First-principles data

| Formula | Symmetry | Case | Functional | Remark | Result |
|---|---|---|---|---|---|
| Lu2WMo | P4mm | - | PBEsol+DMFT | - | largest lasting moment of a d shell in the paramagnet 0.057 μB; largest instantaneous moment of a d shell 1.734 μB; mass enhancement of the quasiparticles 1.026 |
| Mn<sub>2</sub>Ni<sub>3</sub>Si | P6<sub>3</sub>/mmc | Al substitutional on Si (AlSi), 1 in 6 | PBEsol+DMFT | - | largest lasting moment of a d shell in the paramagnet 3.523 μB; largest instantaneous moment of a d shell 3.684 μB |
| CoNi2Al3 | P4/mmm | - | PBEsol+DMFT | - | largest lasting moment of a d shell in the paramagnet 0.153 μB; largest instantaneous moment of a d shell 1.325 μB; mass enhancement of the quasiparticles 1.232 |
| BrCsO<sub>6</sub>Ti | P312 | - | PBEsol+DMFT | - | largest lasting moment of a d shell in the paramagnet 0.000 μB; largest instantaneous moment of a d shell 1.148 μB |
| AlRu<sub>2</sub>Sc<sub>2</sub> | Immm | - | PBEsol+DMFT | - | largest lasting moment of a d shell in the paramagnet 0.087 μB; largest instantaneous moment of a d shell 1.457 μB; mass enhancement of the quasiparticles 1.110 |
| CoFeNi<sub>2</sub> | I4/mmm | -2.4% biaxial strain in the (001) plane | PBEsol+DMFT | - | largest lasting moment of a d shell in the paramagnet 2.222 μB; largest instantaneous moment of a d shell 2.571 μB |
| AlIrLiNb | P4/nmm | - | PBEsol+DMFT | - | largest lasting moment of a d shell in the paramagnet 0.106 μB; largest instantaneous moment of a d shell 1.730 μB; mass enhancement of the quasiparticles 1.084 |
| (101) Cu<sub>4</sub>Ni<sub>2</sub>Sc surface | I4/mmm | 3.7 Å film | PBEsol+DMFT | - | largest lasting moment of a d shell in the paramagnet 0.172 μB; largest instantaneous moment of a d shell 0.985 μB; mass enhancement of the quasiparticles 1.400 |
| CNNbTa | P3m1 | - | PBEsol+DMFT | - | largest lasting moment of a d shell in the paramagnet 0.115 μB; largest instantaneous moment of a d shell 1.631 μB |
| Co<sub>2</sub>CuNi | P2<sub>1</sub>/m | +1.5% uniaxial strain along [100] | PBEsol+DMFT | - | largest lasting moment of a d shell in the paramagnet 0.997 μB; largest instantaneous moment of a d shell 1.642 μB; mass enhancement of the quasiparticles 2.470 |
| D019 InTi<sub>3</sub> | P6<sub>3</sub>/mmc | Sn substitutional on In (SnIn), 1 in 6 | PBEsol+DMFT | - | largest lasting moment of a d shell in the paramagnet 0.242 μB; largest instantaneous moment of a d shell 1.693 μB |
| CoFe<sub>15</sub> | Pm-3m | neutral Fe monovacancy (VFe) (site 1 of 4), 32-atom cell | PBEsol+DMFT | - | largest lasting moment of a d shell in the paramagnet 1.851 μB; largest instantaneous moment of a d shell 2.390 μB |
| WCoCu | I4mm | - | PBEsol+DMFT | - | largest lasting moment of a d shell in the paramagnet 0.266 μB; largest instantaneous moment of a d shell 1.464 μB; mass enhancement of the quasiparticles 1.190 |
| Bi<sub>2</sub>MnO<sub>6</sub> | P-31m | - | PBEsol+DMFT | not the ground state | largest lasting moment of a d shell in the paramagnet 3.098 μB; largest instantaneous moment of a d shell 3.324 μB |
| AgAl<sub>4</sub>Ni<sub>3</sub> | Cmmm | - | PBEsol+DMFT | - | largest lasting moment of a d shell in the paramagnet 0.041 μB; largest instantaneous moment of a d shell 0.931 μB; mass enhancement of the quasiparticles 1.117 |
| CoNi<sub>6</sub>Pt | P-6m2 | neutral interstitial H (H<sub>i</sub>), 24-atom cell | PBEsol+DMFT | - | largest lasting moment of a d shell in the paramagnet 1.539 μB; largest instantaneous moment of a d shell 1.858 μB |